Formula & lab value & Theory & Remark & Result \\
\hline
tetragonal Hf$_2$Si(101)/hexagonal AlN(11$\bar{2}$0) contact, coincidence cell 2 & - & r2SCAN+rVV10 with HSE06 band edges & this method failed a lab check: a barrier's change between two metals on one substrate & Φ$_{Bn}$ 2.39 eV; Φ$_{Bp}$ 3.25 eV \\
cubic RuAl(100)/tetragonal LaCuOS(001) contact & - & r2SCAN+rVV10 with HSE06 band edges & this method failed a lab check: a barrier's change between two metals on one substrate & Φ$_{Bn}$ 1.43 eV; Φ$_{Bp}$ 1.42 eV \\
InAlP$_2$(001) contacted by Ti$_5$Si$_3$ & - & r2SCAN with HSE06 band edges & this method failed a lab check: a barrier's change between two contacts on one III–V crystal; this method failed a lab check: a barrier's change between two nitrides or other such compounds on Si or Ge & Φ$_{Bn}$ 1.24 eV; Φ$_{Bp}$ 0.99 eV \\
Cu(001) on X1 oxyorthosilicate-structured La$_2$SiO$_5$(100) & - & r2SCAN+rVV10 with HSE06 band edges & - & Φ$_{Bn}$ 2.43 eV \\
cubic Al(110)/cubic Sc$_2$O$_3$(110) contact & - & r2SCAN+rVV10 with HSE06 band edges & this method failed a lab check: a barrier's change between two metals on one substrate & Φ$_{Bn}$ 1.18 eV; Φ$_{Bp}$ 4.51 eV \\
BP(001) contacted by PdAs$_2$ & - & r2SCAN with HSE06 band edges & this method failed its lab check & Φ$_{Bn}$ 0.70 eV; Φ$_{Bp}$ 1.25 eV \\
SnSe$_2$ monolayer contacted by As(0001) & - & r2SCAN+rVV10 with HSE06 band edges & this method failed a lab check: a barrier's change between two contacts, against spectra & Φ$_{Bn}$ 0.0601 eV; Φ$_{Bp}$ 1.37 eV \\
GaSb(110) contacted by ZrNi$_2$Si$_2$ & - & r2SCAN with HSE06 band edges & this method failed its lab check & Φ$_{Bn}$ 0.37 eV; Φ$_{Bp}$ 0.17 eV \\
Si(001) contacted by GdSi, with Ag segregation & - & r2SCAN with HSE06 band edges & this method failed its lab check; 4f levels left out & Φ$_{Bn}$ 0.35 eV; Φ$_{Bp}$ 0.77 eV \\
cubic LaS(100)/monoclinic Y$_2$SiO$_5$(10$\bar{1}$) contact & - & r2SCAN+rVV10 with HSE06 band edges & this method failed a lab check: a barrier's change between two metals on one substrate & Φ$_{Bn}$ 1.17 eV; Φ$_{Bp}$ 5.39 eV \\
Rh(001) on Pb-terminated tetragonal perovskite-structured PbTiO$_3$(100) & - & r2SCAN+rVV10 with HSE06 band edges & - & Φ$_{Bn}$ 1.45 eV \\
orthorhombic Co$_2$Si(001)/cubic ZrO$_2$(111) contact & - & r2SCAN+rVV10 with HSE06 band edges & this method failed a lab check: a barrier's change between two metals on one substrate & Φ$_{Bn}$ 1.38 eV; Φ$_{Bp}$ 3.62 eV \\
Si(111) contacted by Sc & Sc on Si: Schottky barrier for electrons 0.3 eV (lightly doped n-type, diode saturation current); Sc on Si (amorphous, a-Si:H): Schottky barrier for holes 0.97 eV (film, hydrogenated amorphous Si, p-type, no intentional insulating layer, dark I-V) & r2SCAN with HSE06 band edges & - & Φ$_{Bn}$ 0.184 eV; Φ$_{Bp}$ 0.935 eV \\
cubic NdTe(100)/orthorhombic CuSbS$_2$(001) contact & - & r2SCAN+rVV10 with HSE06 band edges & this method failed a lab check: a barrier's change between two metals on one substrate; 4f levels left out & Φ$_{Bn}$ 0.82 eV; Φ$_{Bp}$ 0.82 eV \\
Ni(001) on monoclinic tungsten trioxide-structured WO$_3$($\bar{1}$01) & - & r2SCAN+rVV10 with HSE06 band edges & - & Φ$_{Bn}$ 0.0564 eV \\
AlN(10$\bar{1}$0) contacted by YRh$_5$ & - & r2SCAN with HSE06 band edges & this method failed its lab check & Φ$_{Bn}$ 2.88 eV; Φ$_{Bp}$ 2.73 eV \\
tetragonal Zr$_2$Ni(101)/orthorhombic SrZnO$_2$(101) contact & - & r2SCAN+rVV10 with HSE06 band edges & this method failed a lab check: a barrier's change between two metals on one substrate & Φ$_{Bn}$ 0.00 eV; Φ$_{Bp}$ 3.86 eV \\
ZrS$_2$ monolayer contacted by Pb(100) & - & r2SCAN+rVV10 with HSE06 band edges & this method failed a lab check: a barrier's change between two contacts, against spectra & Φ$_{Bn}$ 0.299 eV; Φ$_{Bp}$ 1.69 eV \\
cubic Al(110)/cubic GaN(110) contact & Al on GaN: Schottky barrier for electrons 0.8 eV (chemically cleaned, air-exposed surface, SXPS), Schottky barrier for holes 2.5 eV (p-type, chemically cleaned, air-exposed, SXPS) & r2SCAN+rVV10 with HSE06 band edges & this method failed a lab check: a barrier's change between two metals on one substrate & Φ$_{Bn}$ 0.70 eV; Φ$_{Bp}$ 2.30 eV \\
I4/mmm TiAl3(001) on F-43m CdS(100) & - & r2SCAN+rVV10 with HSE06 band edges & this method failed a lab check: a barrier's change between two metals on one substrate & Φ$_{Bn}$ 0.703 eV; Φ$_{Bp}$ 1.41 eV \\
Ir(001) on orthorhombic perovskite-structured LaScO$_3$(001) & - & r2SCAN+rVV10 with HSE06 band edges & - & Φ$_{Bn}$ 2.96 eV \\
6H-SiC(0001) contacted by Ni$_2$Ga$_3$ & - & r2SCAN with HSE06 band edges & this method failed its lab check & Φ$_{Bn}$ 1.03 eV; Φ$_{Bp}$ 1.88 eV \\
Ni(111) on rhombohedral perovskite-structured LaAlO$_3$(10$\bar{1}$4) & - & r2SCAN+rVV10 with HSE06 band edges & - & Φ$_{Bn}$ 1.53 eV \\
α-In$_2$Se$_3$ monolayer (octahedral In down) contacted by Td-WTe$_2$ & - & r2SCAN+rVV10 with HSE06 band edges & this method failed a lab check: a barrier's change between two contacts, against spectra & Φ$_{Bn}$ -0.143 eV; Φ$_{Bp}$ 1.68 eV \\